Zr4TiC2Se (space group P-6m2) by r2SCAN meta-GGA → volume of the unit cell (8 atoms) 136.5 Å³
Sc2Se2S (space group Fddd) by r2SCAN+rVV10 → volume of the unit cell (Z = 16) 1827 Å³
KScSe2 (space group R-3m) by AM05 → volume of the conventional unit cell (hexagonal axes, 12 atoms) 309.1 Å³
KAlHf2O6 (space group P4/mmm) by SevenNet-0 (machine-learned potential) → unit cell volume 133.9 Å³, number of formula units Z 1
behierite (tantalum borate) by r2SCAN meta-GGA → volume of the unit cell (Z = 4) 212.2 Å³, volume per atom 8.840 Å³
FeCo3Al2 (space group P-3m1) by r2SCAN meta-GGA → cell volume (Z = 1) 67.86 Å³
Zn4SeTe3 (space group I-42m) by r2SCAN meta-GGA → volume of the conventional unit cell 431.9 Å³, number of formula units Z 2
Li2ZnSnS3Se (space group P1) by PET-MAD-S 1.6 (machine-learned potential) → unit cell volume 177.4 Å³, number of formula units Z 1, volume per atom 22.17 Å³